Simulation summary

Crystal  Space group  System  Functional  Remark  Result  experiment
DyIr2B2  Fddd  (111) surface, ending in Dy over B  r²SCAN  -  surface energy σ 1.69 J/m2  -
SrRhZn3  C2/m  -  r²SCAN  -  bulk elastic modulus 65 GPa  -
ε-tantalum nitride  P6̄2m  for T = 300 K  r²SCAN  metallic, and in good metals electrons carry most of the heat; the lattice part leaves out scattering by electrons, so may be too high  electronic contribution to the thermal conductivity at 300 K (Wiedemann–Franz law) 64 W/m-K; phonon thermal conductivity along the a axis 140 W/m-K; b-direction phonon thermal conductivity kph 140 W/m-K; lattice thermal conductivity κl in the c direction 320 W/m-K  thermal conductivity = 8.31 W/(m K) (ε, hexagonal), thermal conductivity = 9.54 W/(m K) (ε, hexagonal)
NpNaPo₂  R3̄m  -  r²SCAN+rVV10  Three compounds that might be among its lowest competing phases, Np5Po3 (structure by analogy, space group P6_3/mcm, with 16 atoms in its primitive cell), Np3Po4 (structure by analogy, space group I-43d, with 14 atoms in its primitive cell) and Np2Po3 (structure by analogy, space group I-42d, with 40 atoms in its primitive cell), went uncalculated, so the energy above the hull may be too low  E_hull 0.0 meV/atom  -
Sn in contact with Si (111)  -  -  r²SCAN with HSE06 band edges  -  Schottky barrier to the conduction band 0.68 eV; Schottky barrier to the valence band 0.44 eV  Sn on Si: Schottky barrier for electrons = 0.58 eV (100 to 200 K, n-type, polycrystalline contact, (111) and (100) faces, C-V)
IrCuCa₂O₆  P1̄  -  r²SCAN+U  -  number of 3d electrons per copper atom in filled states 9.2; barycentre of the filled part of the Cu 3d band referenced to the valence band edge Ev -3.87 eV; number of 5d electrons per iridium atom in filled states 6.0; barycentre of the filled part of the Ir 5d band referenced to the valence band edge Ev -5.27 eV; number of 2p electrons per oxygen atom in filled states 5.1; barycentre of the filled part of the O 2p band referenced to the valence band edge Ev -3.13 eV  -
PtPdTc₂O₈  P1̄  -  AM05  doubtful: it includes the strain energy of another functional's geometry  E_f -1.02 eV per atom  -
Li3HoEr2Se6  C2/m  -  r²SCAN  -  average atomic basin volume of lithium from Bader analysis 4.1 Å3; average atomic basin volume of holmium from Bader analysis 15.7 Å3; average atomic basin volume of erbium from Bader analysis 15.3 Å3; average atomic basin volume of selenium from Bader analysis 35.7 Å3  -
Al3BN3Sb  P3m1  -  r²SCAN  without LO-TO splitting  maximum zone-center phonon frequency (no LO-TO splitting) 881 1/cm  -
IrAlNiO₆  P3̄1c  -  r²SCAN+U  -  resistivity × MFP, worst axis 40.3 ×10⁻¹⁶ Ω m²; spin polarization of the current 81 %  -
C₁₆H₁₂Br₂CuN₂O₂  P1̄  -  r²SCAN+rVV10  -  computed VBM–CBM gap 1.73 eV  -
InPt₁₂Mn₃  P4/mmm  -  r²SCAN  -  bulk elastic modulus 225 GPa  -
Pd₄Sc₅Si₆  Immm  -  GGA-PBEsol  -  room-temperature resistivity 50.8 μΩ cm  -
In₃IrBa₃  C2/m  -  r²SCAN  -  unscreened plasma frequency 2.53 eV; root mean square (RMS) electron velocity on the Fermi surface 3.82 ×10⁵ m/s; ρλ 31.0 ×10⁻¹⁶ Ω m²; smallest principal plasma frequency 1.45 eV; maximum Drude plasma frequency 3.67 eV; ρ0λ along the best axis 15.5 ×10⁻¹⁶ Ω m²  -
Mg₂Ge (111) (Fm3̄m) deposited on Bi₂O₂Se (101) (I4/mmm)  -  -  r²SCAN+rVV10  -  work of separation W_sep 1.14 J/m2; smallest cross-interface atomic separation 1.97 angstrom; interfacial dipole -0.198 eV  -
GaCo₂Ru  Fm3̄m  -  r²SCAN  -  lowest Γ-point phonon frequency excluding acoustic modes (imaginary reported as negative) 174.5 1/cm  -